Computed values

GGA-PBEsol run on Al2Mo2Ti3Sc (P-4m2, tetragonal) finished: E_form = -0.25 eV atom⁻¹
r²SCAN+U run on BaCuSe2O6 (P21/c, monoclinic) finished: E_form = -1.53 eV atom⁻¹
r²SCAN run on BiSc4Sb3Se4 (I4mm, tetragonal) finished: E_form = -1.23 eV atom⁻¹
r²SCAN+rVV10 run on C3H6Br2Cu2N6 (P21/m, monoclinic) finished: E_form = -0.26 eV atom⁻¹
r²SCAN run on PrH3 (Imm2) finished: E_form = -0.62 eV atom⁻¹
r²SCAN run on Zn2Ba2As2O (I4/mmm, tetragonal) finished: E_form = -1.10 eV atom⁻¹
r²SCAN run on ZrSc2S (R3m, rhombohedral) finished: E_form = -0.99 eV atom⁻¹
r²SCAN+rVV10 run on Sn0.255Pb0.745S (Fm-3m, cubic), random substitutional alloy finished: E_form = -0.61 eV atom⁻¹